Lu2Zr2Ag (I4/mmm) / GGA-PBEsol / cell volume V (10 atoms) 227.7 Å³
LaScPtPdZn$_{4}$ (Amm2, #38) / HSE06 hybrid DFT (remark: doubtful: it relaxed to a cell whose proportions differ from the given one's by over 8%) / conventional cell volume (16 atoms) 302.4 Å³
La-Mg-Pd-Zn compound La$_{2}$MgPd$_{3}$Zn$_{4}$ (P$\bar{4}$m2, #115) / r2SCAN meta-GGA / volume of the conventional unit cell 198.8 Å³ / number of atoms in the cell 10
Sc$_{2}$TiGeN (P4/mmm, #123) / r2SCAN meta-GGA / unit-cell volume 77.73 Å³ / number of atoms in the cell 5
Ba$_{4}$Mg$_{2}$In$_{2}$Si$_{3}$Ge (Fmm2, #42) / PET-OMAD-S (machine-learned potential) / conventional cell volume 1429 Å³ / number of formula units Z 4
cubic indium(III) nitride / DFT-LDA / unit cell volume 119.8 Å³ / number of formula units Z 4 / volume per atom 14.98 Å³
Zr-Ir-Rh-Al compound Zr$_{3}$Ir$_{2}$RhAl$_{3}$ (P$\bar{6}$2m, #189) / GGA-PBEsol / cell volume V (9 atoms) 152.5 Å³
Lu2In3Zn3 (Pmm2) / WC / unit-cell volume 159.5 Å³ / number of formula units Z 1
titanium yttrium aluminum oxide TiYAl$_{2}$O$_{6}$ (P$\bar{3}$m1, #164) / PET-OMat-S (machine-learned potential) / unit-cell volume (Z = 1) 110.5 Å³
hcp Ru (P63/mmc) / r2SCAN meta-GGA / cell volume V (2 atoms) 27.10 Å³
Ni-Fe-Co-Pt compound Ni$_{6}$Fe$_{4}$CoPt (P1, #1) / GGA-PBEsol / unit cell volume (12 atoms) 133.6 Å³
sinoite (disilicon dinitride oxide) / MACE-MPA-0 (machine-learned potential) / volume of the conventional unit cell (20 atoms) 243.9 Å³
copper bismuth fluoride CuBiF$_{4}$ (Cmmm, #65) / SevenNet-l3i5 (machine-learned potential) (remark: doubtful: it relaxed to a cell whose proportions differ from the given one's by over 8%) / cell volume V (Z = 2) 191.5 Å³
BaYSe$_{2}$F (P4/mmm, #123) / PET-MAD-S 1.6+D3(BJ) (machine-learned potential) / unit cell volume 135.0 Å³ / number of atoms in the cell 5
TlMn2Cr2O8 (Cmcm) / r2SCAN+rVV10 / unit cell volume (52 atoms) 749.3 Å³ / volume per atom 14.41 Å³
Si3Ge (C2) / GFN1-xTB (tight binding) / cell volume (24 atoms) 499.0 Å³